{"formula": "CdS4SnTl2", "sg": "I-42m", "xc": "r2SCAN+rVV10", "lattice vibrational entropy at 50 K [J/(mol K)]": 81.6, "lattice vibrational entropy at 100 K [J/(mol K)]": 160.0, "lattice vibrational entropy at 200 K [J/(mol K)]": 270.4, "lattice vibrational entropy at 298 K [J/(mol K)]": 343.2, "lattice vibrational entropy at 600 K [J/(mol K)]": 478.4, "lattice vibrational entropy at 1000 K [J/(mol K)]": 579.2}
{"formula": "Ba2Mg17", "sg": "R-3m", "xc": "r2SCAN meta-GGA", "lattice vibrational entropy at 50 K [J/(mol K)]": 57, "lattice vibrational entropy at 100 K [J/(mol K)]": 209, "lattice vibrational entropy at 200 K [J/(mol K)]": 466, "lattice vibrational entropy at 298 K [J/(mol K)]": 638, "lattice vibrational entropy at 600 K [J/(mol K)]": 961, "lattice vibrational entropy at 1000 K [J/(mol K)]": 1201}
{"formula": "Ga5In6", "sg": "C2/m", "xc": "r2SCAN meta-GGA", "crystal binding energy relative to isolated atoms [eV per atom]": 2.53, "D(E_F) [per eV per atom]": 0.41, "bare Sommerfeld coefficient [mJ/(mol K²)]": 10.6, "crystal density [g/cm³]": 6.75}
{"formula": "AlCuPdRh", "sg": "F-43m", "xc": "r2SCAN meta-GGA", "energy above the hull (EAH) [meV atom⁻¹]": 40, "crystal binding energy relative to isolated atoms [eV per atom]": 4.89, "D(E_F) [per eV per atom]": 0.20, "bare Sommerfeld coefficient [mJ/(mol K²)]": 1.92, "crystal density [g/cm³]": 9.43}